Computed values

Within r²SCAN+rVV10, tetragonal silicon(IV) sulfide is found to have a total magnetic moment of 0.00 μB per formula unit.
Mn2MoGa (space group Fm-3m) was studied in PBEsol, where its magnetic moment equals 0.98 μB per formula unit.
Within r²SCAN+rVV10, Nd5Mg2 (space group C2/c) (remark: 4f moments left out) is found to have a net moment of 0.00 μB/formula unit.
cesium lithium thallium chloride (CsLi2TlCl4) (space group P4/mcc) was studied in r²SCAN+rVV10, where its net moment equals 0.00 μB/formula unit.
Within optB86b-vdW, L11 NiCu (space group R-3m) is found to have a net magnetic moment of 0.13 μB per formula unit.
FeTaS2Se2 (space group P-6m2) was studied in LDA (remark: another spin order may be lower), where its magnetic moment equals 1.46 μB per formula unit.
Within r2SCAN, Li7Si2B3O12 (space group P-4) is found to have a total magnetic moment of 0.00 μB/formula unit.
Within optB86b-vdW+SOC, Rb2MnFeC6N6 (space group Fm-3m) (remark: another spin order may be lower) is found to have a total spin moment of 1.00 μB per formula unit.
Within r²SCAN+rVV10, potassium platinum arsenide (KPtAs) (space group P213) is found to have a net moment of 0.00 μB/formula unit.
Within r2SCAN, MoMn2Ni9 intermetallic (space group P4/mmm) is found to have a total magnetic moment of 0.00 μB per formula unit.
Within r2SCAN, molybdenum manganese tin nitride (Mo2MnSnN) (space group P4/mmm) is found to have a net moment of 1.87 μB per formula unit.
Sc4ZrPd5 intermetallic (space group P4/mmm) was studied in r2SCAN, where its magnetic moment per formula unit equals 0.67 μB.
Sr2Cu3O4Br2 (space group I4/mmm) was studied in r2SCAN (remark: other calculations of this phase find no net moment), where its total magnetic moment equals 1.04 μB/formula unit.
sodium barium orthovanadate (NaBaVO4) (space group P3) was studied in r²SCANh, where its net magnetic moment equals 0.00 μB per formula unit.
Within r²SCAN+rVV10, cesium magnesium hydride (Cs2Mg25H52) (space group P1) is found to have a magnetic moment of 0.00 μB per formula unit.
Within HSE06, strontium magnesium tin oxide (Sr15MgSn16O48) (space group I-42m) is found to have a magnetic moment of 0.00 μB/formula unit.
Within r2SCAN, TmZrGa4 (space group Imm2) (remark: 4f moments left out) is found to have a magnetic moment of 0.00 μB/formula unit.
Within PBEsol, Co2Pt5Ni3 (space group C2/m) (remark: another spin order may be lower) is found to have a magnetic moment of 7.77 μB/formula unit.
AcAgSn (space group P63/mmc) was studied in r2SCAN, where its magnetic moment equals 0.00 μB/formula unit.
Within r2SCAN, Nd3Th2C4 (space group Immm) (remark: 4f moments left out) is found to have a magnetic moment of 0.88 μB/formula unit.
scandium manganese germanide (ScMnGe) (space group P4/nmm) was studied in HSE03 (remark: other calculations of this phase find no net moment), where its magnetic moment equals 3.7 μB/formula unit.
CdGaS2Cl (space group P3m1) was studied in vdW-DF-cx, where its total spin moment per formula unit equals 0.00 μB.
lithium cadmium cobalt fluoride (LiCdCoF6) (space group C2/c) was studied in r²SCAN+U, where its net moment per formula unit equals 0.00 μB.
MnGa4 intermetallic (space group Pnnm) was studied in HSE06 (remark: not the ground state), where its net magnetic moment per formula unit equals 4.18 μB.
Li3Sn intermetallic (space group Fm-3m) was studied in PBE, where its total magnetic moment equals 0.00 μB per formula unit.
aluminum molybdenum oxide (Al2Mo4O9) (space group P-3c1) was studied in HSE06, where its magnetic moment equals 0.00 μB per formula unit.
HgCd intermetallic (space group P6/mmm) was studied in r²SCAN+rVV10, where its total spin moment equals 0.00 μB/formula unit.
Within HSE06, zirconium titanium vanadium nitride (ZrTi3VN5) (space group I4mm) (remark: another spin order may be lower) is found to have a magnetic moment of 1.48 μB per formula unit.
Within HSE06, bismoclite (bismuth(III) oxychloride) is found to have a magnetic moment of 0.00 μB per formula unit.
Within r2SCAN, USiSe (space group I4/mmm) (remark: the magnetic order is undecided) is found to have a net moment per formula unit of 2.16 μB.
HfTi6N7 (space group R-3) was studied in r2SCAN, where its magnetic moment equals 0.00 μB per formula unit.
NiGa3 intermetallic (space group Cmcm) was studied in r2SCAN, where its net magnetic moment equals 0.00 μB per formula unit.